First-principles data

Compound & Symmetry & Functional & Result \\
\hline
PtInGe (platinum indium germanide) & #129 & DFT-r2SCAN & conventional cell volume 119.6 Å³; number of atoms in the cell 6 \\
La2TeSeO6F2 & #1 & DFT-r2SCAN & cell volume V (Z = 1) 229.4 Å³ \\